According to vdW-DF3-opt1, cubic CuZnGe in F-43m, cubic has a unit cell volume of 185.2 Å³, a number of atoms in the cell of 12 and a volume per atom of 15.43 Å³.

According to r²SCAN, rhombohedral Ti2V3Cu in R-3m, rhombohedral has a unit cell volume (hexagonal axes, Z = 3) of 257.9 Å³ and a volume per atom of 14.33 Å³.

According to r²SCAN, triclinic KCo3Ru4O12 in P-1, triclinic has a unit cell volume of 495.2 Å³ and a number of formula units Z of 2.

At the optB88-vdW level, orthorhombic Hf3Rh6Zn2Ga in Immm, orthorhombic shows a unit cell volume (Z = 2) of 372.9 Å³ and a volume per atom of 15.54 Å³.

At the r²SCAN level, Ba3W2O9 in R-3c shows a unit cell volume (hexagonal axes) of 1251 Å³ and a number of atoms in the cell of 84.

At the HISS level, hexagonal FePdS2 in P-6m2, hexagonal (remark: doubtful) shows a unit cell volume of 70.20 Å³ and a number of formula units Z of 1.

According to BEEF-vdW, rutile ZnF2 in P42/mnm has a unit cell volume (6 atoms) of 74.64 Å³.

According to r²SCAN, monoclinic MgCdSnSe2S in Cm, monoclinic has a unit cell volume of 546.7 Å³ and a number of atoms in the cell of 24.

At the r²SCAN level, monoclinic W2CuSn in Pm, monoclinic shows a unit cell volume of 1538 Å³, a number of atoms in the cell of 80 and a volume per atom of 19.22 Å³.

According to MACE-MPA-0 (machine-learned potential), rhombohedral BeCd2Zn5S8 in R3m, rhombohedral has a unit cell volume (hexagonal axes, Z = 3) of 1002 Å³.

According to Stillinger-Weber (force field), tetragonal CdZn3S4 in I-42m, tetragonal has a unit cell volume of 336.0 Å³ and a number of atoms in the cell of 16.

According to r²SCAN, cubic Ir3Ge in Fm-3m, cubic has a unit cell volume (Z = 4) of 234.1 Å³ and a volume per atom of 14.63 Å³.

According to GFN1-xTB (tight binding), SnGe in F-43m has a unit cell volume (8 atoms) of 226.2 Å³ and a volume per atom of 28.28 Å³.

According to r²SCAN, tetragonal BaB2C2 in I4/mcm, tetragonal has a unit cell volume (20 atoms) of 266.0 Å³.

According to B3PW91, SrPb2Te3 in P-3m1 has a unit cell volume of 216.6 Å³ and a number of formula units Z of 1.

According to r²SCAN, orthorhombic TiNbWRu in Pmmm, orthorhombic has a unit cell volume (4 atoms) of 62.84 Å³.

According to PBE+D3(BJ), trigonal NbWSSe3 in P3m1, trigonal has a unit cell volume of 118.9 Å³ and a number of formula units Z of 1.

At the r²SCAN level, Mg25Al2O28 in C2/m shows a unit cell volume of 1022 Å³, a number of formula units Z of 2 and a volume per atom of 9.290 Å³.

According to PBEsol, AuAg3Sn4 in Pmma has a unit cell volume of 359.7 Å³ and a number of atoms in the cell of 16.

According to HSE06, triclinic Zr6RuSe in P-1, triclinic has a unit cell volume of 173.3 Å³, a number of formula units Z of 1 and a volume per atom of 21.67 Å³.

According to SevenNet-l3i5 (machine-learned potential), rhombohedral Li2NbAsO6 in R-3, rhombohedral has a unit cell volume (hexagonal axes) of 300.2 Å³ and a number of atoms in the cell of 30.

According to PET-OMat-S (machine-learned potential), orthorhombic Fe10AlGa5 in Immm, orthorhombic has a unit cell volume (32 atoms) of 399.0 Å³.

According to GFN1-xTB (tight binding), trigonal Ga5AlAs6 in P3m1, trigonal has a unit cell volume (12 atoms) of 283.6 Å³.

According to MACE-MPA-0 (machine-learned potential), orthorhombic InCdBi in Pnma, orthorhombic has a unit cell volume of 347.1 Å³ and a number of formula units Z of 4.

According to LDA, cubic Mn4Zn3Pd in Im-3m, cubic has a unit cell volume of 202.6 Å³ and a number of formula units Z of 2.

According to MACE-MPA-0+D3(BJ) (machine-learned potential), tetragonal MgLa2O4 in I4/mmm, tetragonal has a unit cell volume of 188.2 Å³ and a number of atoms in the cell of 14.

At the GFN1-xTB (tight binding) level, Pt shows a unit cell volume (4 atoms) of 69.14 Å³.

At the MACE-MPA-0 (machine-learned potential) level, Si7C in Pm shows a unit cell volume (Z = 1) of 141.5 Å³.

At the r²SCAN level, Ba6Pd2PtAg in R3 shows a unit cell volume (hexagonal axes) of 1244 Å³ and a number of formula units Z of 3.

At the r²SCAN level, hexagonal Sc5Si3 in P63/mcm, hexagonal shows a unit cell volume (16 atoms) of 314.2 Å³.

According to r2SCAN+rVV10, trigonal Ge2Ga2O5 in P-3m1, trigonal has a unit cell volume (9 atoms) of 103.7 Å³.

According to r2SCAN+U+rVV10, TiSnO2 in Cmc21 has a unit cell volume (Z = 40) of 2386 Å³.